r²SCAN run on substitutional P on the N site at the AlN/GaN(0001) interface, 2.85×10¹⁴/cm² finished: interface segregation energy with respect to a bulk-like site in GaN = 0.00 eV, interface segregation energy with respect to a bulk-like site in AlN = -1.51 eV, site-energy difference ΔE (AlN interior − GaN interior) = 1.51 eV
HSE run on platinum atom replacing aluminum at the interface between Al(001) and the Si(001) substrate, 1.69×10¹⁴/cm² (remark: the contact is strongly strained; an idealized interface; the same calculation in r2SCAN failed its lab check) finished: segregation energy relative to bulk aluminum = -0.39 eV
r²SCAN run on cadmium sitting on gallium or indium sites where the In0.25Ga0.75N layer meets the underlying GaN(0001), 2.85×10¹⁴/cm² (remark: a nearly equal site gives another shift) finished: interface segregation energy with respect to a bulk-like site in GaN = -0.22 eV, interface segregation energy with respect to a bulk-like site in In0.25Ga0.75N = 0.06 eV, site-energy difference ΔE (In0.25Ga0.75N interior − GaN interior) = -0.28 eV, band offset shift (In0.25Ga0.75N − GaN) = 0.19 eV
HSE run on O interstitial defect at the TiSi2 (C54)(111) / Si(001) interface, 1.12×10¹⁴/cm² (remark: an idealized interface; the same calculation in r2SCAN failed its lab check) finished: segregation energy relative to bulk silicon = -0.74 eV, E_interface − E_bulk(C54-TiSi2) of the dopant = -2.48 eV, dopant transfer energy from bulk Si to bulk C54-TiSi2 = 1.74 eV, Schottky barrier height change for electrons relative to the clean interface = -0.04 eV
HSE run on Ge-for-Si substitution at the TiSi2(010)/Si(001) interface, TiSi2 in the C54 phase, 1.35×10¹⁴/cm² (remark: the contact is strongly strained; an idealized interface; the same calculation in r2SCAN failed its lab check) finished: segregation energy relative to bulk silicon = -0.12 eV, E_interface − E_bulk(C54-TiSi2) of the dopant = -0.28 eV, dopant transfer energy from bulk Si to bulk C54-TiSi2 = 0.16 eV